First-principles data

At the PET-MAD-S 1.6 (machine-learned potential) level, tetragonal HfTiCu (space group P4/nmm) (under biaxial strain of -0.75% in the (110) plane) shows a strain energy per atom of 1.120 meV per atom and an average in-plane stress (tensile positive) of -1.403 GPa.